Computed values

| formula | symmetry | method | atomic volume [Å³/atom] |
|---|---|---|---|
| AgAuCu4Ga2Te8 | Imm2 | HISS | 27.3 |
| trigonal Si8BC8P | P3m1, trigonal | r2SCAN+rVV10 | 10.4 |